Calculated properties

Compound & Symmetry & Method & Result \\
\hline
Cs4TlI5 & I4 & r²SCAN+SOC & unit cell volume (20 atoms) 1120 Å³ \\
Ba2YInTe5 & Cmc21 & vdW-DF2 & unit cell volume (36 atoms) 1454 Å³ \\
RhF3 & R-3c & PET-MAD-S 1.6 (machine-learned potential) & unit cell volume (hexagonal axes, 24 atoms) 281.6 Å³ \\
Heusler Rh2CuSn & Fm-3m & SCAN & unit cell volume 229.9 Å³; number of atoms in the cell 16 \\
LuZr2N3 & P-3m1 & DFT-r2SCAN & unit cell volume (6 atoms) 74.34 Å³; volume per atom 12.39 Å³ \\
O$_6$RhSbTe & P2$_1$/c, No. 14 & r²SCAN+rVV10 & unit cell volume (36 atoms) 441.0 Å³ \\
Ir$_2$Ti$_2$Y & Fmmm, No. 69 & DFT-PBEsol & unit cell volume 375.2 Å³; number of atoms in the cell 20 \\
Ag2HgZn & P4/mmm & DFT-r2SCAN & unit cell volume (4 atoms) 70.00 Å³ \\